compound; symmetry; case; functional; remark; result
KInMo₂O₈; Pnma, no. 62; -; r2SCAN shifted to the HSE06 gap; -; "direct absorption onset at α = 1 μm⁻¹ 5.37 eV; computed absorption threshold measured from the band-gap energy 0.07 eV; direct absorption onset at α = 10 μm⁻¹ 5.59 eV; α_dir(589 nm) 0.00 per μm; ideal PCE at 0.5 μm absorber thickness (direct transitions only) 0.0 %"
ScMn2BC; Cmcm; -; r²SCAN; -; "unscreened Drude plasma energy 2.52 eV; lowest unscreened intraband plasma energy over electric-field directions 1.29 eV; position of the lowest plasmon resonance 11.21 eV; fraction of incident sunlight absorbed by an opaque specimen 44 %; visible transmittance T_vis at a film thickness of 10 nm 21 %; width of the hyperbolic frequency range 0.00 eV"
Nb₂Ir₂InSb; I-42d, no. 122; 193Ir Mössbauer effect; r²SCAN; -; Ir Mössbauer shift δ (w.r.t. Ir metal) 1.03 mm/s
Ca2PbF8; C2/m; -; r²SCAN; -; "average Bader volume of Ca 11.6 Å^3; average Bader volume of Pb 12.7 Å^3; average Bader volume of F 15.2 Å^3"
Ru₂AlCu; R-3m, no. 166; in the Ru₂NiCu lattice; HSE; -; computed bandgap 0.00 eV
Mg2Ge2AsP3; C2; temperature: 300; Boltzmann equation in r2SCAN; -; "BTE-calculated mean phonon thermal conductivity κph at 300 K using the r²SCAN functional 17.37 W/(m·K); minimum principal component of κph(300 K) from the BTE at the r²SCAN level 15.97 W/(m·K); κph anisotropy ratio (max/min, 300 K, r2SCAN-BTE) 1.16; mean relative phonon linewidth at 300 K (r2SCAN) 0.7 %; off-diagonal share of the lattice thermal conductivity at 300 K from r2SCAN Boltzmann transport 0.52 %"
Ba₃FeSn₂O₉; P-3m1, no. 164; -; r2SCAN+U; -; "product of resistivity and electron mean free path along the least favourable axis 196 ×10⁻¹⁶ Ω m²; spin polarization of the current 100 %"
ordered Ca₂Zn₀.₅Cd₀.₅As₂; Cm, no. 8; -; GGA-PBEsol; without LO-TO splitting; top zone-centre optical mode 251 cm⁻¹